First-principles data

## ordered Mg0.5Zn0.5F2 in I41md, tetragonal
PBEsol results
unit cell volume: 270.8 Å³
number of atoms in the cell: 24

## InGaAlP3 in Cc, monoclinic
PET-OMat-S+D3(BJ) (machine-learned potential) results
unit cell volume: 523.7 Å³
number of atoms in the cell: 24
volume per atom: 21.82 Å³

## Ga4AlN3P2 in C2
PBEsol results
unit cell volume: 285.2 Å³
number of atoms in the cell: 20

## chalcopyrite ZnSiAs2
BLYP results
unit cell volume: 375.0 Å³
number of formula units Z: 4